Calculated properties

compound & symmetry & theory & result \\
\hline
TiGaAl2 & No. 139 & PBEsol & unit cell volume 123.9 Å³; number of atoms in the cell 8; volume per atom 15.49 Å³ \\
KRb3Cl4F4 & Amm2 & PBEsol & unit cell volume (24 atoms) 568.6 Å³ \\
RbCrO2 & No. 122 & r2SCAN & volume of the unit cell 261.8 Å³; number of atoms in the cell 16; volume per atom 16.36 Å³ \\
Bi2ZnCl4 & No. 167 & r²SCAN+rVV10 & cell volume (hexagonal axes, Z = 18) 3762 Å³ \\
K4CuSb3 & No. 4 & r2SCAN & cell volume V (16 atoms) 590.6 Å³ \\
Pb3ZnTe4 & Cmmm & r2SCAN & volume of the conventional unit cell 511.9 Å³; number of atoms in the cell 16 \\
Sr4PtO6 & No. 167 & PBE & conventional cell volume (hexagonal axes, 66 atoms) 1013 Å³ \\
PbGe3Te4 & Pm & HSE06 & unit cell volume (Z = 1) 241.3 Å³; volume per atom 30.16 Å³ \\
LuCuSe2 & No. 166 & rev-vdW-DF2 & volume of the unit cell (hexagonal axes, 12 atoms) 330.2 Å³ \\
CsAuTlIn3 & No. 129 & r²SCAN+rVV10 & unit cell volume (Z = 2) 361.9 Å³ \\
YRu2BP & No. 63 & SCAN+rVV10 & volume of the unit cell 296.1 Å³; number of formula units Z 4 \\
Ca3LaAu2 & No. 26 & r2SCAN & unit cell volume 363.0 Å³; number of atoms in the cell 12 \\
α-germanium selenide & No. 62 & revTPSS & unit cell volume (Z = 4) 180.6 Å³; volume per atom 22.57 Å³ \\
ScIn2GaO6 & No. 187 & MACE-MPA-0 (machine-learned potential) & volume of the conventional unit cell 126.3 Å³; number of atoms in the cell 10 \\
In2Ga3AlSb6 & P3m1 & r2SCAN & unit cell volume 372.1 Å³; number of atoms in the cell 12 \\
chalcopyrite zinc tin nitride & No. 122 & LAK & unit cell volume (Z = 4) 224.2 Å³ \\
Ca4NiN3 & No. 38 & r²SCAN+rVV10 & cell volume 293.3 Å³; number of atoms in the cell 16 \\
strontium germanate & No. 221 & revPBE & volume of the unit cell (Z = 1) 58.50 Å³ \\
Y4SiTe2Se & P2/m & r²SCAN+rVV10 & unit cell volume 213.7 Å³; number of formula units Z 1 \\
NaZn2GaTe4 & No. 121 & r2SCAN & unit-cell volume 499.5 Å³; number of formula units Z 2; volume per atom 31.22 Å³ \\
LiSb2 & No. 225 & r2SCAN & cell volume (Z = 4) 290.6 Å³ \\
Ga2SbAs & No. 65 & MACE-MPA-0 (machine-learned potential) & volume of the conventional unit cell 457.5 Å³; number of formula units Z 4; volume per atom 28.59 Å³ \\
CaIn2S4 & Cccm & r2SCAN & unit-cell volume 685.4 Å³; number of atoms in the cell 28; volume per atom 24.48 Å³ \\
Ta2V3Re & No. 166 & MS-PBEl & unit cell volume (hexagonal axes, 18 atoms) 273.2 Å³ \\